{"formula": "KLiZnO2", "sg": "P3m1", "xc": "PBEsol", "lowest zone-center optical phonon frequency (negative if imaginary) [cm^-1]": 117.2, "⟨ε∞⟩": 3.701, "static refractive index n(0) averaged over directions": 1.924}